At the r²SCAN+rVV10 level, Sn-119 Moessbauer spectrometry of tin bismuth antimonide SnBiSb$_2$ in P4/mmm, no. 123 shows an isomer shift against CaSnO3 or SnO2 (Sn) of 2.58 mm/s and a quadrupole splitting (Sn) of -0.02 mm/s. At the r²SCAN + SOC level, negative charge carriers (e⁻) in cesium platinum hydride Cs$_3$PtH$_5$ in P4/mbm, no. 127 shows a Seebeck coefficient at 300 K (doping 1e+18 per cm³) of -546 μV/K, a Seebeck coefficient at 300 K (doping 1e+19 per cm³) of -349 μV/K, a Seebeck coefficient at 300 K (doping 1e+20 per cm³) of -163 μV/K and a Seebeck coefficient at 300 K (doping 1e+21 per cm³) of -45 μV/K.